DFT results

r2SCAN+rVV10 run on BaYAgS3 [C2/m] finished: effective mass of electrons = 0.47 mₑ
DFT-r2SCAN run on ScInAlN3 [P3m1] finished: effective mass of electrons = 0.57 mₑ
r2SCAN+rVV10 run on Mg2GeSe4 [I-42m] finished: effective mass of electrons = 0.54 mₑ
DFT-PBEsol run on La2ScGaO6 [C2/m], using the La2ScAlO6 cell parameters finished: effective mass of electrons = 0.98 mₑ
r2SCAN+rVV10 run on Tl4SnTe3 [I4/mcm] finished: effective mass of electrons = 0.09 mₑ
r2SCAN+rVV10 run on C14H8Cl2N4O2 [C2/m] finished: effective mass of electrons = 2.80 mₑ
DFT-PBEsol run on Cu2CdSiS2Se2 [C2], sheared by +2.25% between the [100] and [010] axes finished: effective mass of electrons = 0.11 mₑ
DFT-PBEsol run on Ba4O3 [P-43m] (remark: doubtful: the gap is so narrow that the bands may be inverted) finished: effective mass of electrons = 0.26 mₑ
DFT-r2SCAN run on CsNaPtF6 [P312] finished: effective mass of electrons = 16.00 mₑ
DFT-r2SCAN run on Cd2Sn3S3Se2 [R-3m] finished: effective mass of electrons = 0.19 mₑ
r2SCAN+U+rVV10 run on Li5CrI8 [Cmmm] finished: effective mass of electrons = 2.40 mₑ
DFT-r2SCAN run on Tl2Mo7O22 [C2/c] finished: effective mass of electrons = 5.80 mₑ